{"formula": "zinc blende InP", "xc": "GFN1-xTB (tight binding)", "cell volume V [Å³]": 213.3, "number of formula units Z": 4}
{"formula": "MgCoAl3", "sg": "No. 62", "xc": "r2SCAN", "volume of the conventional unit cell [Å³]": 321.6, "number of atoms in the cell": 20}
{"formula": "tetragonal BaWO4", "xc": "HSE06", "volume of the unit cell [Å³]": 407.4, "number of atoms in the cell": 24}
{"formula": "HfTaGaC", "sg": "No. 164", "xc": "AM05", "volume of the unit cell (Z = 2) [Å³]": 118.8}
{"formula": "CeEuF6", "sg": "No. 225", "xc": "r2SCAN", "volume of the conventional unit cell [Å³]": 751.7, "number of formula units Z": 4}
{"formula": "NaCdP", "sg": "No. 194", "xc": "vdW-DF3-opt1", "unit cell volume (Z = 2) [Å³]": 132.9}
{"formula": "C5Sb4", "sg": "R3c", "xc": "r2SCAN+D3(BJ)", "volume of the conventional unit cell (hexagonal axes, Z = 6) [Å³]": 941.4}
{"formula": "Y2MnNi4As3", "sg": "No. 115", "xc": "PBEsol", "cell volume V (Z = 1) [Å³]": 151.8}
{"formula": "RbSeO2F", "sg": "P21/m", "xc": "r2SCAN", "volume of the conventional unit cell [Å³]": 201.1, "number of formula units Z": 2, "volume per atom [Å³]": 20.11}
{"formula": "Mn2Fe2PdNi", "sg": "No. 10", "xc": "r2SCAN", "remark": "doubtful: two programs disagree under PBEsol", "unit cell volume (6 atoms) [Å³]": 79.26}
{"formula": "Na2InGaTe4", "sg": "No. 121", "xc": "HSE06", "volume of the conventional unit cell [Å³]": 580.5, "number of formula units Z": 2, "volume per atom [Å³]": 36.28}
{"formula": "In2Al3B3N8", "sg": "No. 6", "xc": "PET-OMAD-S (machine-learned potential)", "unit cell volume (16 atoms) [Å³]": 154.4}
{"formula": "ScGaSeS2", "sg": "P-3m1", "xc": "r2SCAN+rVV10", "unit cell volume [Å³]": 229.8, "number of atoms in the cell": 10, "volume per atom [Å³]": 22.98}
{"formula": "Ba2Zr2Ge3O12", "sg": "No. 148", "xc": "rigid-ion Morse (force field)", "cell volume V (hexagonal axes, 57 atoms) [Å³]": 715.1}
{"formula": "HfNi2Ga", "sg": "Fm-3m", "xc": "LDA", "unit cell volume [Å³]": 209.4, "number of atoms in the cell": 16, "volume per atom [Å³]": 13.09}
{"formula": "perovskite SrHfS3", "sg": "Pnma", "xc": "r2SCAN+rVV10", "unit cell volume [Å³]": 460.2, "number of formula units Z": 4, "volume per atom [Å³]": 23.01}
{"formula": "In2Ga2SSe3", "sg": "No. 156", "xc": "optB88-vdW", "cell volume V [Å³]": 221.0, "number of formula units Z": 1, "volume per atom [Å³]": 27.62}
{"formula": "TiMo2Co", "sg": "No. 44", "xc": "MACE-MPA-0 (machine-learned potential)", "unit cell volume (Z = 2) [Å³]": 116.8, "volume per atom [Å³]": 14.59}
{"formula": "SrGeCl6", "sg": "No. 225", "xc": "SCAN", "unit-cell volume (Z = 4) [Å³]": 1101}
{"formula": "GdInO3", "sg": "R-3c", "xc": "MACE-MPA-0 (machine-learned potential)", "volume of the conventional unit cell (hexagonal axes) [Å³]": 415.6, "number of formula units Z": 6, "volume per atom [Å³]": 13.85}
{"formula": "AuCu3-type YPt3", "xc": "AM05", "volume of the conventional unit cell [Å³]": 66.62, "number of atoms in the cell": 4}
{"formula": "Na5CuN2", "sg": "I4/mmm", "xc": "PBEsol", "unit-cell volume [Å³]": 366.9, "number of atoms in the cell": 16}
{"formula": "CO2", "sg": "Pbcn", "xc": "optB88-vdW", "unit cell volume (Z = 4) [Å³]": 165.8}
{"formula": "B2 RuAl", "sg": "No. 221", "xc": "revTPSS", "unit cell volume [Å³]": 26.44, "number of atoms in the cell": 2}
{"formula": "BaGaAl", "sg": "P-6m2", "xc": "MACE-MPA-0 (machine-learned potential)", "volume of the unit cell [Å³]": 88.85, "number of formula units Z": 1}
{"formula": "MgAg3", "sg": "No. 139", "xc": "EAM (force field)", "unit cell volume (8 atoms) [Å³]": 145.3, "volume per atom [Å³]": 18.16}
{"formula": "In3GaS4Te2", "sg": "No. 8", "xc": "PET-OMat-S (machine-learned potential)", "cell volume [Å³]": 617.6, "number of atoms in the cell": 20}
{"formula": "LaSc2Rh", "sg": "P4/mmm", "xc": "r2SCAN", "unit cell volume (Z = 1) [Å³]": 93.68}
{"formula": "Sc2Co3Zn", "sg": "P63/mmc", "xc": "r2SCAN", "unit cell volume [Å³]": 172.8, "number of formula units Z": 2, "volume per atom [Å³]": 14.40}
{"formula": "Sc2Sn2O7", "sg": "C2/m", "xc": "r2SCAN", "conventional cell volume [Å³]": 316.4, "number of atoms in the cell": 22}
{"formula": "Na4Se3S", "sg": "No. 156", "xc": "r2SCAN", "cell volume (8 atoms) [Å³]": 195.4, "volume per atom [Å³]": 24.43}
{"formula": "Sn3N4", "sg": "No. 62", "xc": "r2SCAN", "conventional cell volume (28 atoms) [Å³]": 356.9, "volume per atom [Å³]": 12.75}